First-principles data

Ga4NPSbAs (#82) by DFT (r2SCAN) → unit cell volume 316.7 Å³, number of formula units Z 2
HfTi4C5 (#166) by GFN1-xTB (tight binding) → unit cell volume (hexagonal axes) 306.9 Å³, number of formula units Z 3
Fe2O(AsO4) (#141) by r2SCANh → conventional cell volume (32 atoms) 384.3 Å³, volume per atom 12.01 Å³
BiTiO3Cl (#12) by hybrid DFT (HSE06) → cell volume (24 atoms) 387.6 Å³
AuAg2Sn (#25) by PET-OMAD-S (machine-learned potential) → unit cell volume (Z = 2) 150.1 Å³, volume per atom 18.77 Å³
Ge2Sn (#141) by DFT (r2SCAN) → cell volume V (Z = 4) 322.0 Å³
RhCu2In (#65) by hybrid DFT (HSE06) → unit cell volume 115.1 Å³, number of formula units Z 2
beta-molybdenum digermanide (#139) by DFT (r2SCAN) → cell volume V (Z = 2) 90.24 Å³